## orthorhombic sodium cadmium indium oxide NaCd$_2$InO$_4$ (C222$_1$), temperature: 300
Boltzmann equation in PET-MAD, on a structure that the potential relaxed and DFT didn't results
average lattice thermal conductivity at 300 K from the Boltzmann transport equation with a machine-learned potential: 4.37 W/(m K)
highest principal lattice thermal conductivity at 300 K from the Peierls–Boltzmann equation with a machine-learned force field: 5.14 W/(m K)
κ$_L$ along the lowest-κ direction at 300 K (MLIP, BTE): 3.64 W/(m K)
κ$_L$,max/κ$_L$,min at 300 K (MLIP, BTE): 1.41
mean phonon thermal conductivity κ$_{ph}$ at 300 K for isotopically pure material (Boltzmann transport, machine-learned force field): 4.38 W/(m K)
avg. phonon linewidth/frequency (300 K, BTE, ML potential): 3.56 %